Computed values

compound	space group	method	energy above hull (E$_{hull}$) [meV/atom]	E$_{coh}$ per atom [eV/atom]	volumetric mass density [g/cm³]	SOC-corrected formation energy [eV/atom]
CaZnHf2N4	Cmcm	r2SCAN meta-GGA	57	5.87	8.61	-1.436